Computed values

Sc<sub>4</sub>OsC<sub>5</sub> in Pmmm, No. 47 / DFT (r2SCAN) / magnetic moment 0.51 μB per formula unit
neodymium monotelluride in Fm-3m, No. 225 / DFT (PBE) (remark: 4f moments left out) / magnetic moment 0.00 μB per formula unit
GdCuHg<sub>2</sub>Cd<sub>12</sub>S<sub>16</sub> in I-42m, No. 121 / r2SCANh / magnetic moment 7.00 μB per formula unit
Sc6PtCu2 in Immm / DFT (r2SCAN) / magnetic moment 0.64 μB per formula unit
AcCuTl in P-6m2 / DFT (PBE) / magnetic moment 0.00 μB per formula unit
SrSn<sub>2</sub>Bi<sub>2</sub> in R-3m, No. 166 / r2SCAN+rVV10 / magnetic moment 0.00 μB per formula unit
Ti<sub>4</sub>ON in I4<sub>1</sub>md, No. 109 / DFT (r2SCAN) / magnetic moment 0.00 μB per formula unit
NaSrAsO<sub>4</sub> in P6<sub>1</sub>, No. 169 / DFT (r2SCAN) / magnetic moment 0.00 μB per formula unit